DFT results

crystal & space group & method & conventional cell volume (16 atoms) [Å³] \\
\hline
MgSiP2 & Pna21 & r²SCAN & 335.5 \\